1. monoclinic As2Se3 [P21/c], +0.75% isotropic strain within the (010) plane: r2SCAN+D3(BJ) longest distance from Se to its first shell of neighbours 2.450 Å, strain normal to the (010) plane -0.338 %